Simulation summary

Crystal  Space group  System  Functional  Remark  Result
CoY2BaO5  Pnma, No. 62  -  r2SCAN+U  -  convex hull distance ΔE_hull 0.0 meV per atom; density 6.06 g cm⁻³
SnSe1−xTex (x = 0.625)  Pnma, No. 62  random solid solution  r2SCAN+rVV10  -  enthalpy of mixing 10.7 meV per atom; symmetric Margules parameter W 0.091 eV per shared site; density 6.21 g cm⁻³; V/V_Vegard − 1 0.8 %
CoPd3  P4/mmm  -  r2SCAN  -  Fermi-level DOS projected onto Co 3d orbitals (per eV per Co atom) 1.65; Fermi-level DOS projected onto Pd 4d orbitals (per eV per Pd atom) 0.53
TiN(100) on top of CaHI(001)  -  -  r2SCAN+rVV10  this method failed a lab check: work of separation  work of separation 0.339 J/m^2
NbSeS  Pnma, No. 62  -  r2SCAN+D4  -  energy barrier for interlayer sliding 1.89 meV Å⁻²; interlayer slip barrier (harder-to-shear interface if there are two) 1.89 meV Å⁻²
CaPt4Au  F-43m  -  r2SCAN  -  interband ε2 at 0.5 eV 74; interband ε2 at 0.75 eV 57; interband ε2 at 1 eV 40; interband ε2 at 1.25 eV 35; interband ε2 at 1.5 eV 23; interband ε2 at 2 eV 15
Ti5O2  C2/c, No. 15  -  G₀W₀@HSE06 with spin-orbit coupling  -  E_inv (G0W0, negative for inverted bands) 0.40 eV; energy margin of the class assignment at the G0W0 level 0.40 eV
C9H4N2O4Pb  P21/c, No. 14  -  r2SCAN+rVV10  -  n(O 2p) per atom summed over filled states 4.7; O 2p-band center vs. VBM (occupied states) -3.33 eV; n(N 2p) per atom summed over filled states 3.7; N 2p-band center vs. VBM (occupied states) -5.47 eV; n(H 1s) per atom summed over filled states 0.7; H 1s-band center vs. VBM (occupied states) -6.95 eV